Calculated properties

scandium trialuminide (ScAl3) [#166] by DFT-LDA → unit-cell volume (hexagonal axes) 195.9 Å³, number of formula units Z 3
Mg4PtCu [#97] by r²SCAN → volume of the unit cell 217.8 Å³, number of formula units Z 2
rock salt indium(III) nitride by GGA-PBE → cell volume V 106.1 Å³, number of atoms in the cell 8
digallium pentatelluride (Ga2Te5) [#87] by r2SCAN+rVV10 → conventional cell volume (Z = 2) 439.6 Å³, volume per atom 31.40 Å³
Rb2Co2O5 [#166] by r2SCAN+U → unit cell volume (hexagonal axes, 27 atoms) 600.2 Å³
ScNiC2 [#38] by GGA-PBEsol → volume of the unit cell (8 atoms) 82.93 Å³
Nb5Se2 [#139] by optB86b-vdW → unit cell volume 262.5 Å³, number of atoms in the cell 14
La4AlSnO [#63] by r²SCAN → unit-cell volume (28 atoms) 826.0 Å³, volume per atom 29.50 Å³